{"formula": "GaSbO4", "sg": "P21/c", "xc": "DFT-HSE06", "unit cell volume (12 atoms) [Å³]": 129.4}
{"formula": "Sn4Te3Se", "sg": "R3m", "xc": "DFT-PBEsol", "unit cell volume (hexagonal axes) [Å³]": 729.7, "number of formula units Z": 3, "volume per atom [Å³]": 30.40}
{"formula": "MoTcO5", "sg": "P4/n", "xc": "r2SCAN+U", "unit cell volume (Z = 2) [Å³]": 180.9}
{"formula": "cesium potassium vanadium oxide CsK2V8O17", "sg": "Cm", "xc": "PBE+U", "unit cell volume (56 atoms) [Å³]": 752.1, "volume per atom [Å³]": 13.43}